Computed values

Task: estimate the hybrid DFT (HSE06) result for ferroelectric LiTaO3 ([0001]–[11-20] shear strain: +2.25%).
Answer: calculated band gap 5.29 eV
When unstrained LiTaO3 (R3c) is measured, the band gap is 4.7 eV.

Task: estimate the DFT (r2SCAN) result for orthorhombic BiTi8O7 (Cmmm).
Answer: magnetisation 0.053 T and spin polarisation at Fermi level 26 %

Task: estimate the DFT (PBEsol) result for ScIrFeGa (F-43m).
Answer: lowest optical phonon at the zone centre (negative if imaginary) 157.6 cm⁻¹

Task: estimate the r2SCAN with HSE06 band edges result for P on Si's site in La3CuSiS7 (P63) (in the growth that favours it most).
Answer: formation energy with Fermi level at valence band top (charge +1) -1.53 eV and formation energy with Fermi level at valence band top (charge -1) 2.58 eV